1. triclinic V9Te7Se (P1): MACE-MPA-0 (machine-learned potential) cell volume V 351.9 Å³, number of formula units Z 1
2. GaBAsP (R3m): r2SCAN+rVV10 unit cell volume (hexagonal axes) 201.8 Å³, number of formula units Z 3
3. rhombohedral LaNdO3 (R3c): r²SCAN volume of the conventional unit cell (hexagonal axes) 513.9 Å³, number of atoms in the cell 30
4. rhombohedral CaFe2HfO6 (R32): SevenNet-0 (machine-learned potential) unit cell volume (hexagonal axes) 343.1 Å³, number of formula units Z 3
5. orthorhombic ordered Sc3.5In1.5N (Cmmm): r²SCAN unit-cell volume 446.2 Å³, number of atoms in the cell 24
6. tetragonal perovskite barium titanate: PET-OMAD-S (machine-learned potential) unit cell volume (Z = 1) 63.68 Å³
7. monoclinic SO3 (sulfur trioxide) (P21/c): optB88-vdW volume of the conventional unit cell 206.1 Å³, number of formula units Z 4, volume per atom 12.88 Å³
8. monoclinic HgBe3I8 (Cc): r²SCAN volume of the conventional unit cell 3645 Å³, number of atoms in the cell 48, volume per atom 75.94 Å³
9. rhombohedral ordered Hg0.5Zn0.5S (R3m): r²SCAN volume of the unit cell (hexagonal axes) 271.3 Å³, number of atoms in the cell 12
10. orthorhombic Ti3SiC (Cmcm): r²SCAN unit-cell volume (Z = 4) 270.2 Å³
11. arsenolite (arsenic trioxide): r2SCAN+D3(BJ) unit cell volume 1299 Å³, number of atoms in the cell 80
12. GaBAs2 (P-4m2): LAK unit cell volume (Z = 1) 74.62 Å³
13. AsSBr (P21/c): r2SCAN+D4 volume of the conventional unit cell 320.4 Å³, number of formula units Z 4
14. orthorhombic Hf3Co2Rh (Cmmm): r²SCAN cell volume (12 atoms) 197.2 Å³, volume per atom 16.43 Å³
15. orthorhombic Cs2HgSn3Se8 (P212121): HSE06+D3 volume of the unit cell (56 atoms) 1781 Å³
16. Nb5Rh (Cmmm): r²SCAN unit cell volume 206.3 Å³, number of formula units Z 2
17. Mg6Ni8ZnCd (Cmmm): GGA-PBEsol cell volume V 429.9 Å³, number of formula units Z 2
18. Ti7NbN8 (C2/m): PET-OMAD-S (machine-learned potential) unit cell volume (Z = 2) 301.9 Å³
19. rhombohedral NiGeO3 (R-3): r2SCAN+U unit cell volume (hexagonal axes, 30 atoms) 288.9 Å³
20. orthorhombic LaScPtNiZn4 (Amm2): HSE unit-cell volume (Z = 2) 291.0 Å³
21. Mo2GaC (C2/m): GGA-PBEsol unit cell volume (Z = 4) 209.7 Å³
22. Ti5Ru (Cmmm): SOGGA unit cell volume 187.9 Å³, number of atoms in the cell 12
23. tetragonal LaGdO2Cl2 (P4mm): r²SCAN unit cell volume 111.3 Å³, number of atoms in the cell 6
24. PbTiO3 (R-3): r2SCAN+U+rVV10 cell volume V (hexagonal axes) 457.8 Å³, number of formula units Z 6
25. tetragonal VRh2Ga (P4/mmm): GGA-PBEsol unit cell volume (Z = 1) 53.22 Å³
26. rhombohedral NaYTl2Cl6 (R-3): GGA-PBEsol volume of the conventional unit cell (hexagonal axes) 865.8 Å³, number of atoms in the cell 30
27. tetragonal Nb6WPd (I4/mmm): HSE volume of the conventional unit cell (Z = 2) 274.8 Å³
28. rhombohedral TaTe2 (tantalum ditelluride) (R-3m): r2SCAN+D3(BJ) unit cell volume (hexagonal axes, 18 atoms) 492.0 Å³
29. monoclinic Ag2BiGeO5 (P21/c): r2SCAN+rVV10 volume of the conventional unit cell (Z = 4) 545.4 Å³, volume per atom 15.15 Å³
30. trigonal InYAl2N4 (P3m1): PET-MAD-S 1.6 (machine-learned potential) unit cell volume (Z = 1) 108.2 Å³
31. tetragonal Al4PAs2Sb (I-4): PET-OMAD-S (machine-learned potential) unit cell volume (16 atoms) 378.1 Å³, volume per atom 23.63 Å³
32. Nd2Ru3Si3 (P4/nmm): r²SCAN volume of the conventional unit cell (16 atoms) 295.8 Å³